Computed values

compound  symmetry  functional  result
GdNi2O4  P21/c  r2SCAN+U  conventional cell volume (28 atoms) 293.4 Å³
Ga5NAs3Sb  R3m  r²SCAN  conventional cell volume (hexagonal axes) 647.7 Å³; number of atoms in the cell 30
Al3In2As5  Imm2  PET-MAD-S 1.6 (machine-learned potential)  conventional cell volume (20 atoms) 499.0 Å³
MgZnTe2  R3m  r²SCAN  conventional cell volume (hexagonal axes) 373.2 Å³; number of formula units Z 3
CaZn3Se4  R3m  HISS+SOC  conventional cell volume (hexagonal axes) 608.9 Å³; number of formula units Z 3
CoMn2ReO6  P1  r2SCAN+U  conventional cell volume 110.3 Å³; number of atoms in the cell 10
Hf4Zr6AlVN12  C2  SevenNet-0 (machine-learned potential)  conventional cell volume 558.6 Å³; number of formula units Z 2
BaCu4Sb2  R-3m  GGA-PBEsol  conventional cell volume (hexagonal axes, 21 atoms) 417.9 Å³; volume per atom 19.90 Å³